* orthorhombic perovskite ScAlO₃: DFT (r2SCAN) unit-cell volume 185.6 Å³, number of atoms in the cell 20
* tetragonal MgZn₂O₃ (space group I4/mmm, No. 139): rigid-ion Morse (force field) cell volume (Z = 2) 110.5 Å³
* tetragonal Na₂AlGaS₄ (space group I4̄2m, No. 121): DFT (r2SCAN) unit cell volume (16 atoms) 320.7 Å³
* trigonal GeSi₂ (space group P3m1, No. 156): DFT (r2SCAN) volume of the conventional unit cell (6 atoms) 125.4 Å³, volume per atom 20.89 Å³
* ilmenite-type ZnSiO₃: DFT (LDA) unit cell volume (hexagonal axes, 30 atoms) 262.0 Å³
* orthorhombic Sc₄YN₅ (space group Immm, No. 71): PET-OMAD-S (machine-learned potential) unit-cell volume 235.8 Å³, number of atoms in the cell 20
* orthorhombic C₅H₁₀CdN₄O₄S₂ (space group P2₁2₁2₁, No. 19): PBEsol+D3(BJ) unit cell volume 1072 Å³, number of atoms in the cell 104
* GeSi5 (space group P3m1): DFT (PBEsol) unit cell volume 122.7 Å³, number of formula units Z 1
* trigonal TaWS₃Te (space group P3m1, No. 156): PBE+D3(BJ) unit cell volume (6 atoms) 117.4 Å³, volume per atom 19.56 Å³
* MgZnIn (space group P-6m2): DFT (r2SCAN) volume of the unit cell (Z = 1) 61.36 Å³
* monoclinic CO₂ (space group C2, No. 5): optB88-vdW volume of the unit cell 224.3 Å³, number of formula units Z 8, volume per atom 9.347 Å³
* rhombohedral Cs₂TiCl₃Br₃ (space group R3m, No. 160): PET-OMAD-S (machine-learned potential) volume of the conventional unit cell (hexagonal axes) 850.7 Å³, number of formula units Z 3, volume per atom 31.51 Å³
* Hf2ZnC (space group Cmcm): DFT (r2SCAN) volume of the unit cell 250.2 Å³, number of formula units Z 4, volume per atom 15.64 Å³
* ZrRh3Ge2 (space group P63/mmc): DFT (r2SCAN) unit cell volume 183.5 Å³, number of atoms in the cell 12
* trigonal TaSi₅C₆ (space group P3m1, No. 156): GFN1-xTB (tight binding) cell volume 140.5 Å³, number of formula units Z 1
* Ni2PtCuAl2 (space group P-4m2): DFT (PBEsol) volume of the unit cell 90.03 Å³, number of atoms in the cell 6
* Li2V2Se5S (space group P1): hybrid DFT (HSE06) cell volume (10 atoms) 257.2 Å³
* triclinic ZnInGaSeS₃ (space group P1, No. 1): DFT (r2SCAN) cell volume V 165.3 Å³, number of atoms in the cell 7
* cubic SrAu₄Sn (space group F4̄3m, No. 216): B3LYP unit-cell volume (Z = 4) 555.9 Å³
* vuorelainenite (MnV₂O₄): r²SCAN+D4 unit cell volume (Z = 8) 602.6 Å³, volume per atom 10.76 Å³
* triclinic Mn₁₁GaGe₁₁O₃₃(BO₃) (space group P1, No. 1): r²SCANh unit cell volume (Z = 1) 688.2 Å³
* rhombohedral MgZn₃O₄ (space group R3m, No. 160): DFT (LDA) volume of the conventional unit cell (hexagonal axes) 277.5 Å³, number of formula units Z 3
* tetragonal Li₂BeZnSb₂ (space group P4̄m2, No. 115): SOGGA volume of the conventional unit cell 114.8 Å³, number of formula units Z 1
* monoclinic Hg₂O (space group P2₁/c, No. 14): DFT (PBEsol) volume of the conventional unit cell (12 atoms) 231.0 Å³
* trigonal AuAgNi₆In₄ (space group P3m1, No. 156): MACE-MPA-0 (machine-learned potential) conventional cell volume 184.6 Å³, number of formula units Z 1
* tetragonal La (space group I4/mmm, No. 139): r²SCAN+rVV10 cell volume (2 atoms) 72.52 Å³
* tetragonal PdAuSi₄ (space group P4/mmm, No. 123): MS-B86bl volume of the conventional unit cell 102.0 Å³, number of formula units Z 1
* orthorhombic WRe₃O₁₂ (space group Pmm2, No. 25): rVV10 unit cell volume (16 atoms) 201.4 Å³
* trigonal Al₃As₂Bi (space group P3m1, No. 156): DFT (LDA) unit-cell volume 150.2 Å³, number of formula units Z 1, volume per atom 25.04 Å³
* Zr4IrPd (space group Cmmm): DFT (r2SCAN) unit-cell volume 235.6 Å³, number of atoms in the cell 12
* tetragonal Ta₈SeS₃ (space group I4mm, No. 107): rev-vdW-DF2 volume of the unit cell 420.2 Å³, number of formula units Z 2
* BaGeF6 (space group R-3m): r²SCAN+rVV10 cell volume (hexagonal axes, 24 atoms) 325.0 Å³